Computed values

Calculations on the (110) surface of NbP2 (C2/m) (6.0 Å film) with DFT (PBEsol) yield a computed energy gap of 0.0 eV.
With r2SCAN meta-GGA, we obtain for Hf4Ti3 (P63/m) an absorption cross section per unit volume of a small sphere in water from 400 to 700 nm of 12 μm²/μm³ and an absorption cross section per unit volume of a small sphere in water from 700 to 1350 nm of 4.0 μm²/μm³.